Calculated properties

Formula; Space group; Functional; Pressure derivative of the highest mode frequency [cm-1/GPa]; Mode Grüneisen parameter γ(ω_max); Lowest mode gamma of vibrations at 50 cm-1 or higher; Elastic bulk modulus [GPa]
Sc7In3N2; Cmmm; r²SCAN; 8.5; 1.69; 0.75; 97